RbLiAmO₃ in Cmcm by r²SCAN => transport spin polarization P_t 100 %
K₃CaPu₂O₆ in C2/m by r2SCAN+U => transport spin polarization P_t 100 %
BaEuMgAs2 in Cmc21 by r2SCAN+rVV10 => transport spin polarization P_t 65 %
Na₃AgU₂S₆ in C2/m by r²SCAN => transport spin polarization P_t 100 %
K3PbPu3Se8 in R-3m by r2SCAN+rVV10 => transport spin polarization P_t 100 %